DFT results

compound & space group & system & method & remark & result & lab value \\
\hline
D023 Pd$_{3}$Tl & - & electron carriers & r²SCAN + SOC & The undoped crystal's own electrons and holes change the coefficient by 10 μV/K or more up to 10²¹ per cm³ at 300 K, up to 10²¹ at 600 K and up to 10²¹ at 900 K, and the second set's often at heavier doping and lower temperature too. Those values, of which some even have their sign reversed, hang on the overlap, and on giving electrons and holes the same relaxation time & highest power factor over relaxation time (600 K) 1.0 ×10¹⁰ W/(m K² s); highest power factor over relaxation time (900 K) 13 ×10¹⁰ W/(m K² s) & - \\
Li₂KAsBr₆ & R3̄, no. 148 & - & r²SCAN+rVV10 & - & mean Bader basin volume (K) 22.4 Å³; mean Bader basin volume (Li) 3.8 Å³; mean Bader basin volume (As) 15.6 Å³; mean Bader basin volume (Br) 37.8 Å³ & - \\
amorphous As$_{32}$Sb$_{16}$Se$_{52}$ (at.%) & - & - & a learned potential & - & density 4.604 g/cm³; number density 32.805 atoms/nm³; mean coordination 2.526 & - \\
bunsenite (NiO) & - & - & r²SCAN+rVV10 & - & largest atomic moment 1.57 μB; magnetisation 0.00 T; lead of parallel spins over the best other order -173 meV per magnetic atom & ordered moment 1.81 μB (single crystal, for Ni, spin moment gS, neutron diffraction) \\